First-principles data

CsNaHgSe2 [I-4m2] was studied in mBJ, where its calculated E_g^dir equals 1.441 eV.
C on N's site in BaSiN2 [Cmce] (site 8e at 0.25 0.4 0.25, in the growth that favours it most) was studied in r²SCAN with HSE06 band edges, where its formation energy (E_F = E_g/2) equals 1.17 eV.
Within r2SCAN, the (100) face of ScMnAsO [P4/nmm] (top layer ScMnAsO, then ScMnAsO) is found to have a Δz of surface Sc (positive away from the slab center) of -0.43 Å, a Δz of surface Mn (positive away from the slab center) of 0.28 Å, a Δz of surface As (positive away from the slab center) of 0.21 Å and a Δz of surface O (positive away from the slab center) of -0.24 Å.
Within HSE06, pyrochlore Lu2Ti2O7 [Fd-3m] is found to have a total magnetic moment per atom of 0.00 μB per atom.
Zr2Zn2Al [P4/mbm] was studied in r2SCAN, where its E_form equals -0.41 eV per atom.
ordered Mg1.5Zn3.5Cu [R-3m] was studied in r2SCAN, where its ε″ (interband, 3 eV) equals 12 and its ε″ (interband, 5 eV) equals 2.9.
Within vdW-DF-C09, a nanosheet of Mn2GeBr6 [C2/m] (2 monolayers) is found to have a cleaving energy of 0.29 J/m^2.
Mg15Sb [P-6m2] was studied in r2SCAN, where its density of states at the Fermi energy including spin-orbit interaction equals 0.35 per eV per atom.
the CoSi(100)/Al(100) interface was studied in r²SCAN+rVV10, where its work of separation W_sep equals 2.68 J/m^2, its minimum distance across the interface d_min equals 2.33 Å and its contact potential difference equals 0.254 eV.
Si(001) with a WC overlayer was studied in r²SCAN with HSE06 band edges (remark: this method failed its lab check), where its electron barrier height equals 0.47 eV and its hole barrier height equals 0.65 eV.
Within r2SCAN, MgCoNiAl [F-43m] is found to have a small-sphere absorption in water over the 400–700 nm range of 21 μm²/μm³ and a small-sphere absorption in water over the 700–1350 nm range of 5.1 μm²/μm³.
Within r2SCAN, RbLiGeF6 [P312] is found to have a lattice parameter a of 5.132 Å, a unit-cell parameter c of 6.080 Å, a density of 3.341 g/cm^3, a mean distance to the closest neighbouring atom of 1.940 Å and a shortest interatomic contact of 1.806 Å.
Ac(OH)3 [P63/m] was studied in r2SCAN, where its cell volume per atom equals 11.3 Å3/atom.
Fe3AuAl4 [P4/mmm] was studied in r2SCAN, where its total magnetic moment per atom equals 0.23 μB per atom.
Within GFN1-xTB (tight binding), BN [P-6m2] (+1% uniaxial strain along [1-100]) is found to have a strain energy per atom of 2.200 meV/atom and a σ (uniaxial, tension positive) of 7.561 GPa.
A substitutional Cd impurity at the Li site in KLi2AcBi2 [P-3m1] (1 in every 8 substituted) was studied in MS-B86bl, where its calculated E_gap (HOMO-LUMO) equals 0.000 eV.